| crystal | symmetry | method | refractive index | birefringence |
|---|---|---|---|---|
| Mg6V4As2O21 | C2/m, monoclinic | r²SCAN, of the electrons alone, at long wavelengths | 1.910 | 0.175 |
| SrNiO2 | Cmcm, orthorhombic | r²SCAN, of the electrons alone, at long wavelengths | 2.230 | 0.556 |
| lacroixite (NaAl(PO4)F) | - | r²SCAN, of the electrons alone, at long wavelengths | 1.570 | 0.023 |
| LiBe3GaS5 | P1, triclinic | r²SCAN, of the electrons alone | 2.221 | 0.034 |
| Bi2GaReO8 | Pm, monoclinic | r²SCAN, of the electrons alone, at long wavelengths | 2.063 | 0.209 |
| KOCN | R3m, rhombohedral | r²SCAN, of the electrons alone, at long wavelengths | 1.417 | 0.212 |
| double perovskite Sr2DyNbO6 | - | r²SCAN, of the electrons alone, at long wavelengths | 2.063 | 0.010 |
| NaVMoO6 | P2_1/m, monoclinic | r²SCAN, of the electrons alone, at long wavelengths | 1.983 | 0.373 |
| Sm2WSiO8 | I-4, tetragonal | r²SCAN, of the electrons alone, at long wavelengths | 2.023 | 0.060 |
| Cs3BiF6 | Fm-3m, cubic | r²SCAN, of the electrons alone, at long wavelengths | 1.510 | 0.000 |
| KGaO2 | Ima2, orthorhombic | r²SCAN, of the electrons alone | 1.710 | 0.018 |
| Be2TiO4 | P21212 | r²SCAN, of the electrons alone, at long wavelengths | 2.123 | 0.152 |